formula, space group, system, theory, lattice thermal conductivity along the a axis within a single 100 nm grain [W/(m K)], lattice thermal conductivity along the b axis within a single 100 nm grain [W/(m K)], κL along c in a single 100 nm grain [W/(m K)]
dolomite-type CaSn(BO3)2, -, temp. 300 K, DFT-r2SCAN, 8.2, 8.2, 4.2
SrMgBiF, #129, temp. 300 K, r²SCAN+rVV10, 2.5, 2.5, 1.3
knebelite (MnFeSiO4), -, temp. 300 K, r²SCAN+U, 1.8, 4.0, 3.3
CsIn3, #119, temp. 300 K, DFT-r2SCAN, 0.44, 0.44, 0.43
gamma-Fe2WO6, -, temp. 600 K, r²SCAN+U, 2.4, 1.7, 2.9
BaGa2SiS6, P1, at 300 K, DFT-r2SCAN, 0.82, 0.91, 0.83
perovskite YCrO3, -, temp. 300 K, r²SCAN+U, 5.6, 5.9, 5.6
AuF, #62, temp. 600 K, r²SCAN+rVV10, 1.1, 8.4, 0.86
CdBeO2, Pna21, at 600 K, DFT-r2SCAN, 2.7, 3.2, 3.2
CsSmCdSe3, #63, temp. 300 K, r²SCAN+rVV10, 1.5, 0.45, 1.0
MgScInS4, #74, temp. 600 K, DFT-r2SCAN, 2.5, 2.7, 2.4
BiInTeO6, #163, temp. 600 K, DFT-r2SCAN, 2.0, 2.0, 1.8
InV(PO4)2, #12, temp. 600 K, r²SCAN+U, 3.2, 5.4, 3.3
Ba2GaAsO, P21/m, at 300 K, r²SCAN+rVV10, 1.1, 1.6, 1.0
SrPt(BO3)2, #148, temp. 300 K, DFT-r2SCAN, 7.7, 7.7, 3.2
Ti2V4O9, #165, temp. 300 K, r²SCAN+U, 8.8, 8.8, 7.8
double perovskite Y2NiRuO6, -, temp. 600 K, r²SCAN+U, 2.5, 2.9, 2.8
chlorspodiosite (Ca2(PO4)Cl), -, temp. 300 K, DFT-r2SCAN, 2.0, 3.4, 2.2
Ca2WN3, #2, temp. 600 K, DFT-r2SCAN, 1.4, 1.7, 1.6
orthoferrite SmFeO3, Pnma, at 600 K, r²SCAN+U, 2.4, 2.7, 2.5
MgCoSnO4, #74, temp. 600 K, r²SCAN+U, 5.1, 7.0, 5.0
orthorhombic Li2NiO2, -, temp. 300 K, r²SCAN+U, 40, 9.4, 12
UP2S7, #70, temp. 300 K, r²SCAN+rVV10, 0.60, 0.89, 1.1
CuPtO2, #53, temp. 300 K, DFT-r2SCAN, 22, 15, 21
SnP2N4, #35, temp. 300 K, DFT-r2SCAN, 4.5, 4.2, 4.2
BaCuScS3, #63, temp. 300 K, DFT-r2SCAN, 3.3, 1.5, 2.2
BaSeS2, #113, temp. 600 K, r²SCAN+rVV10, 0.85, 0.85, 0.83
SrGe2O5, Cmce, at 600 K, DFT-r2SCAN, 2.5, 1.6, 1.1
BiInO4, #13, temp. 600 K, DFT-r2SCAN, 4.1, 3.2, 4.3
clinopyroxene ZnSiO3, C2/c, at 300 K, DFT-r2SCAN, 1.9, 1.6, 4.5
Ga2AlAsTe3, #8, temp. 300 K, r²SCAN+rVV10, 2.7, 5.9, 2.6
SrAuO2, C2/m, at 600 K, DFT-r2SCAN, 3.4, 1.8, 1.9